When monolayer WS2 on HfSiS is calculated with r2SCAN+rVV10, the rigid work of separation is 0.294 J/m2, the interlayer distance is 3.33 angstrom, the work function Φ of the contact is 4.78 eV and the vacuum level shift on adding the 2D layer is 0.0662 eV.
We ran r2SCAN+rVV10 on monolayer bismuth oxybromide on a ruthenium aluminide (110) electrode and found that its rigid work of separation is 0.533 J/m2, its interlayer distance is 2.78 angstrom, its work function Φ of the contact is 4.82 eV and its vacuum level shift on adding the 2D layer is -0.419 eV.